Simulation summary

Within DFT (PBE), Gd2CoAlO6 [P21/c] is found to have a magnetic moment of 0.00 Bohr magnetons per atom. RuSbAs [P2_1/c, monoclinic] was studied in r2SCAN meta-GGA, where its magnetic moment equals 0.00 Bohr magnetons per atom. PbGeF6 [R-3m, rhombohedral] was studied in r2SCAN+rVV10, where its magnetic moment equals 0.00 Bohr magnetons per atom. Within r2SCAN+rVV10, double perovskite Cs2KScCl6 is found to have a magnetic moment of 0.00 Bohr magnetons per atom.